According to r²SCAN, Ag4Pd7 (#12) has a volume of the conventional unit cell of 346.0 Å³, a number of formula units Z of 2 and a volume per atom of 15.73 Å³.
At the r²SCAN level, ZrTiN2 (P2/m) shows a unit cell volume of 173.0 Å³ and a number of formula units Z of 4.